[DFT (r2SCAN)] LiSiBO4 (No. 82): unit-cell volume = 131.6 Å³, number of atoms in the cell = 14, volume per atom = 9.400 Å³
[DFT-PBEsol] CaSnC2O6 (R-3): unit-cell volume (hexagonal axes, Z = 3) = 391.6 Å³
[r²SCAN+rVV10] AgMnP2S6 (No. 5): unit-cell volume = 411.8 Å³, number of formula units Z = 2, volume per atom = 20.59 Å³
[DFT (r2SCAN)] GaRuO3 (P-3m1): unit-cell volume = 106.1 Å³, number of formula units Z = 2
[DFT (r2SCAN)] SrAl3Ge (No. 107): unit-cell volume = 217.1 Å³, number of formula units Z = 2
[r²SCAN+rVV10] Ta2CTe2 (No. 166): unit-cell volume (hexagonal axes) = 301.9 Å³, number of formula units Z = 3, volume per atom = 20.13 Å³
[hybrid DFT (HSE06)] YSbO3 (No. 160): unit-cell volume (hexagonal axes) = 266.4 Å³, number of formula units Z = 3
[PET-OMat-S (machine-learned potential)] K3Rh3Te5Se (No. 8): unit-cell volume = 670.0 Å³, number of atoms in the cell = 24
[DFT-PBEsol] CoMn2Ni (No. 123) (remark: not the ground state): unit-cell volume (4 atoms) = 41.09 Å³
[DFT (r2SCAN)] La2H4Po (No. 166): unit-cell volume (hexagonal axes, Z = 3) = 362.7 Å³
[CHGNet 0.3.0 (machine-learned potential)] Pt3AuSn8 (R-3): unit-cell volume (hexagonal axes, 36 atoms) = 862.9 Å³
[r²SCAN+D3(BJ)-ATM] Ca2Si3 (No. 71): unit-cell volume = 205.5 Å³, number of formula units Z = 2, volume per atom = 20.55 Å³